Calculated properties

YPd2Ga intermetallic in Pnma by r2SCAN → bulk elastic modulus 119 GPa
FeNb2O6 (iron niobium oxide) in C2/m by PBEsol → bulk elastic modulus 114 GPa